Sr3Sc2O6 in I4/mmm, N on O's site, site 4e at 0 0 0.3 by r2SCAN with HSE06 band edges (remark: further charges may be stable) → (2+/0) level relative to the valence band maximum 1.14 eV, (2+/0) level's depth below the conduction band minimum 2.91 eV, (0/-) level relative to the valence band maximum 1.60 eV, (0/-) level's depth below the conduction band minimum 2.45 eV
Al₂As₄Ba₂Ca in C2/m, magnesium incorporated on the aluminum sublattice by r2SCAN+rVV10 with HSE06 band edges → (0/-) level relative to the valence band maximum 0.14 eV, (0/-) level's depth below the conduction band minimum 0.70 eV
ordered Hg₀.₁₂₅Cd₀.₈₇₅Te in F4̄3m, indium incorporated on the cadmium sublattice, 24g (0.0, 0.25, 0.25) by r2SCAN+rVV10 with HSE06 band edges → (+/0) level relative to the valence band maximum 1.27 eV, (+/0) level's depth below the conduction band minimum 0.01 eV
baddeleyite-type hafnium dioxide, nitrogen–vacancy defect pair (N_O–V_O) by PBE0 (remark: N_O–v_O(+6) may not be converged; the host may rearrange around N_O–v_O(+5)) → (6+/5+) level relative to the valence band maximum 1.37 eV
WO3 in P-421m, Ho on W's site by r2SCAN with HSE06 band edges (remark: The perfect crystal gains by a distortion that a defect or a carrier set off in another calculation, so it is probably unstable at 0 K, and these numbers are for the undistorted form; 4f levels left out) → (+/0) level relative to the valence band maximum 0.33 eV, (+/0) level's depth below the conduction band minimum 2.14 eV
Te2Se in P63mc, I on Se's site by HSE06 hybrid DFT → (+/0) level relative to the valence band maximum 0.80 eV, (+/0) level's depth below the conduction band minimum 0.00 eV
BeHg₂Te₃ in Cmc2₁, gadolinium incorporated on the mercury sublattice by r2SCAN+rVV10 with HSE06 band edges (remark: 4f levels left out) → (+/0) level relative to the valence band maximum 1.21 eV, (+/0) level's depth below the conduction band minimum 0.01 eV
AgCuSnTe₄Zn in I4̄, strontium incorporated on the silver sublattice by HSE06 hybrid DFT → (+/0) level relative to the valence band maximum 0.44 eV, (+/0) level's depth below the conduction band minimum 0.00 eV
wurtsalt N₂ZnZr, interstitial zirconium by HSE06 hybrid DFT → (+/0) level relative to the valence band maximum 2.40 eV, (+/0) level's depth below the conduction band minimum 0.81 eV, (0/-) level relative to the valence band maximum 2.56 eV, (0/-) level's depth below the conduction band minimum 0.65 eV, (-/2-) level relative to the valence band maximum 2.71 eV, (-/2-) level's depth below the conduction band minimum 0.50 eV
amorphous O₆₀Ga₄₀, gallium vacancy, site-averaged by HSE06 hybrid DFT (remark: this method failed its lab check; a learned potential made the glass) → (-/2-) level relative to the valence band maximum 2.42 eV, (-/2-) level's depth below the conduction band minimum 1.33 eV, (2-/3-) level relative to the valence band maximum 1.93 eV, (2-/3-) level's depth below the conduction band minimum 1.82 eV, (-/3-) level relative to the valence band maximum 2.17 eV, (-/3-) level's depth below the conduction band minimum 1.58 eV
ErKO₂ in R3̄m, interstitial erbium by HSE06 hybrid DFT (remark: further charges may be stable; 4f levels left out) → (3+/2+) level relative to the valence band maximum 4.31 eV, (3+/2+) level's depth below the conduction band minimum 1.33 eV, (2+/+) level relative to the valence band maximum 4.76 eV, (2+/+) level's depth below the conduction band minimum 0.88 eV
FO₃TaZn in P1̄, chlorine incorporated on the oxygen sublattice, 2i Wyckoff site with reduced coordinates (0.21, 0.38, 0.9) by HSE06 hybrid DFT → (+/0) level relative to the valence band maximum 4.88 eV, (+/0) level's depth below the conduction band minimum 1.10 eV
Hf2ZrPt4Sb4 in I-42m, Hf vacancy by r2SCAN with HSE06 band edges → (0/-) level relative to the valence band maximum 0.19 eV, (0/-) level's depth below the conduction band minimum 1.27 eV, (-/2-) level relative to the valence band maximum 0.35 eV, (-/2-) level's depth below the conduction band minimum 1.11 eV, (2-/3-) level relative to the valence band maximum 0.53 eV, (2-/3-) level's depth below the conduction band minimum 0.93 eV
InGaZnO₄ (IGZO) in P2/m, lithium–lithium defect pair (Li_Zn–Li_Zn), alloy in an ordered configuration by HSE06 hybrid DFT → (-/2-) level relative to the valence band maximum 1.23 eV, (-/2-) level's depth below the conduction band minimum 1.76 eV
F₆MgSrZn in P3̄1c, fluorine vacancy by r2SCAN with HSE06 band edges (remark: further charges may be stable) → (+/-) level relative to the valence band maximum 5.83 eV, (+/-) level's depth below the conduction band minimum 2.03 eV
BeLiP in P4/nmm, aluminum incorporated on the beryllium sublattice by HSE06 hybrid DFT → (+/0) level relative to the valence band maximum 1.75 eV, (+/0) level's depth below the conduction band minimum 0.02 eV
Ag₂InO₄Sc in P3̄m1, oxygen vacancy, crystallographic site 2d, x/a = 1/3, y/b = 2/3, z/c = 0.08 by HSE06 hybrid DFT (remark: further charges may be stable) → (2+/+) level relative to the valence band maximum 0.84 eV, (2+/+) level's depth below the conduction band minimum 1.33 eV, (+/0) level relative to the valence band maximum 1.55 eV, (+/0) level's depth below the conduction band minimum 0.63 eV
Ba₂Ge in Pnma, hydrogen interstitial by r2SCAN with HSE06 band edges (remark: further charges may be stable) → (+/-) level relative to the valence band maximum 0.20 eV, (+/-) level's depth below the conduction band minimum 0.11 eV
cerussite (PbCO3) in Pnma, S on O's site, site 4c at 0.1 0.25 0.59 by r2SCAN with HSE06 band edges (remark: further charges may be stable) → (+/0) level relative to the valence band maximum 1.20 eV, (+/0) level's depth below the conduction band minimum 3.43 eV
AlVO₄ (aluminum orthovanadate) in C2/m, nickel incorporated on the vanadium sublattice by r2SCAN with HSE06 band edges (remark: further charges may be stable) → (2+/+) level relative to the valence band maximum 1.15 eV, (2+/+) level's depth below the conduction band minimum 2.72 eV, (+/0) level relative to the valence band maximum 1.40 eV, (+/0) level's depth below the conduction band minimum 2.47 eV
ordered Hf₀.₅Zr₀.₅O₂ in Pc, tungsten incorporated on the hafnium sublattice, alloy in an ordered configuration by HSE06 hybrid DFT (remark: some electrons of W_Hf(-3) may be the host's own; some electrons of W_Hf(-4) may be the host's own) → (3-/4-) level relative to the valence band maximum 5.36 eV, (3-/4-) level's depth below the conduction band minimum 0.22 eV
ZnTe (zinc telluride), vacancy–hydrogen defect pair (V_Te–Hᵢ) by r2SCAN meta-GGA (remark: the host may rearrange around v_Te–H_i(-1); v_Te–H_i can rearrange into a lower defect) → (+/-) level relative to the valence band maximum 1.11 eV
In₂O₅Ra₂ in Ima2, chlorine incorporated on the oxygen sublattice, Wyck. 8c, x/a = 0.14, y/b = 0.05, z/c = 0.48 by HSE06 hybrid DFT → (+/0) level relative to the valence band maximum 1.87 eV, (+/0) level's depth below the conduction band minimum 0.01 eV
Cd4TeSe3 in P-43m, Li on Cd's site by HSE06 hybrid DFT (remark: further charges may be stable) → (+/-) level relative to the valence band maximum 0.21 eV, (+/-) level's depth below the conduction band minimum 1.21 eV